Simulation summary

When Al2SeS2 [C2/m] is calculated with r2SCAN+rVV10, the electron mass within layers is 0.61 m_e, the electron density of states mass is 0.99 m_e, the effective density of conduction states at 300 K is 2.5e+19 per cm³, the distance to the next conduction band is 0.33 eV, the hole mass is 0.69 m_e and the hole mass within layers is 0.46 m_e.
When AgPSe4 [C2/c] is calculated with r2SCAN+rVV10, the electron mass within layers is 1.1 m_e, the electron density of states mass is 1.5 m_e, the effective density of conduction states at 300 K is 4.8e+19 per cm³, the distance to the next conduction band is 0.83 eV, the hole mass is 0.60 m_e and the hole mass within layers is 0.70 m_e.